Computed values

Ru2IrRhCo3 (space group Pm) by DFT-PBEsol -> atomic volume 12.4 Å^3/atom